Compound & Space group & System & Theory & Result \\
\hline
(010)-oriented TaCaBa$_2$O$_6$ surface & No. 12 & 5.9 Å slab & HISS & computed band gap 0.00 eV \\
BiLi$_2$Cs & No. 59 & - & DFT-LDA & CBM effective mass 0.12 mₑ \\